First-principles data

r2SCAN with spin–orbit coupling predicts that zinc-blende ZnPo (remark: The undoped crystal's own electrons and holes change the coefficient by 10 μV/K or more up to 10¹⁹ per cm³ at 300 K, up to 10¹⁹ at 600 K and up to 10²⁰ at 900 K, and the second set's often at heavier doping and lower temperature too. Those values, of which some even have their sign reversed, hang on the gap, and on giving electrons and holes the same relaxation time. r2SCAN can close a real gap. HSE06 gives these bands no gap) has an intrinsic Seebeck coefficient at 300 K of -63 μV K⁻¹, an intrinsic Seebeck coefficient at 600 K of -56 μV K⁻¹ and an intrinsic Seebeck coefficient at 900 K of -55 μV K⁻¹.
HSE06 with spin–orbit coupling gives La₃SnO₆ (lanthanum tin oxide) in #36 an intrinsic Seebeck coefficient at 300 K of 0 μV K⁻¹, an intrinsic Seebeck coefficient at 600 K of 1 μV K⁻¹ and an intrinsic Seebeck coefficient at 900 K of 2 μV K⁻¹.
r2SCAN with spin–orbit coupling predicts that Sc4Se5S in C2/m (remark: The undoped crystal's own electrons and holes change the coefficient by 10 μV/K or more up to 10²⁰ per cm³ at 300 K, up to 10²⁰ at 600 K and up to 10²¹ at 900 K, and the second set's often at heavier doping and lower temperature too. Those values, of which some even have their sign reversed, hang on the overlap, and on giving electrons and holes the same relaxation time. r2SCAN can close a real gap. HSE06 gives these bands a gap of 0.40 eV) has an intrinsic Seebeck coefficient at 300 K of -31 μV K⁻¹, an intrinsic Seebeck coefficient at 600 K of -25 μV K⁻¹ and an intrinsic Seebeck coefficient at 900 K of -27 μV K⁻¹.
HSE06 with spin–orbit coupling gives BaAgP in P63/mmc a Seebeck coefficient along a at zero doping and T = 600 K of 306 μV K⁻¹ and a Seebeck coefficient along a at zero doping and T = 900 K of 210 μV K⁻¹.